Calculated properties

At the r2SCAN+U level, manganese(III) metaphosphate (MnP3O9) (P-1, #2) shows an energy above the hull (EAH) of 53 meV/atom and a D_calc of 2.97 g cm⁻³.
According to r2SCAN + SOC, FeNiPt4Ga2 (P4/mmm, #123) has a Ni orbital magnetic moment (spin quantization axis along c) of 0.020 Bohr magnetons, a Pt orbital magnetic moment (spin quantization axis along c) of 0.009 Bohr magnetons and a mL(Pt) with spins along the a direction of 0.012 Bohr magnetons.
According to r2SCAN+rVV10, CsRbCu2S2 (P21/m) has an elastic constant C44 of 10.7 GPa, an elastic constant C55 of 5.9 GPa, an elastic constant C66 of 5.4 GPa, an elastic constant C15 of 5.4 GPa, an elastic constant C25 of 1.2 GPa and an elastic constant C35 of 0.3 GPa.
According to DFT-r2SCAN, V12WSn3 (Pmmm, #47) has a net magnetic moment μ of 0.00 Bohr magnetons per atom.
According to DFT-HSE06, the (Te_Si–Pt_Si) defect complex in diamond cubic silicon (Fd-3m, #227) has a (2+/+) CTL above the VBM of 0.26 eV, a (2+/+) CTL below the CBM of 0.88 eV, a (+/0) CTL above the VBM of 0.64 eV and a (+/0) CTL below the CBM of 0.51 eV.
At the DFT-r2SCAN level, MnRhCuGa (F-43m, #216) shows a formation enthalpy of -0.38 eV/atom.
According to DFT-r2SCAN, BaGa4Sb2O12 (I4/m) has a slope of Eg versus pressure of 54.4 meV/GPa, a calculated slope of Eg versus the natural logarithm of volume of -8.10 eV, a calculated logarithmic volume derivative of the minimum direct bandgap of -8.10 eV and a modulus of hydrostatic compression of 149 GPa.
At the PET-OMAD-S (machine-learned potential) level, ordered Cd0.6Zn0.4S0.2Te0.8 (Imm2, #44) shows a wavenumber of the lowest-lying optical phonon at the Brillouin zone centre (negative if imaginary) of 30.79 cm-1, an average κL at room temperature of 4.503 W/m-K and an orientation-averaged phonon thermal conductivity at room temperature for isotopically pure material of 4.578 W/m-K.
At the r2SCAN+rVV10 level, Ba5Bi2 (C2/c, #15) shows an atomic volume of 49.1 Å^3/atom.
At the DFT-HSE06 level, Sc4Ir2CoNi (R-3m, #166) ((1+1) SL) shows a formation enthalpy of -0.80 eV/atom.
According to DFT-r2SCAN, Mg5Au4Ga (P4/mmm, #123) has a nearest-neighbour Mg–Au distance of 2.80 Å and a nearest-neighbour Mg–Ga distance of 2.89 Å.
According to r2SCAN+U+rVV10, RbLiMoCl6 (C2, #5) has an average Bader volume of Rb of 28.5 Å3, an average Bader volume of Li of 3.5 Å3, an average Bader volume of Mo of 12.4 Å3 and an average Bader volume of Cl of 31.8 Å3.